Sm₂Ir₃Ga₉ (space group Cmcm, No. 63), neutral vacancy on the gallium sublattice by r²SCAN (remark: 4f moments left out) -> change of the net moment by a vacancy 0.00 μB
Ti₃O₃(AsO₄)₂ (space group C2/c, No. 15), neutral vacancy on the oxygen sublattice by HSE -> change of the net moment by a vacancy 0.00 μB
Rb₂Zn₅As₄ (space group Cmcm, No. 63), neutral vacancy on the zinc sublattice by r²SCAN -> change of the net moment by a vacancy 0.00 μB
CuGeAsSe (space group R3m, No. 160), neutral vacancy on the selenium sublattice by r²SCAN -> change of the net moment by a vacancy 0.00 μB
Lu₁₄Si₁₄O₄₇ (space group P1, No. 1), neutral vacancy on the silicon sublattice by r²SCAN -> change of the net moment by a vacancy 0.00 μB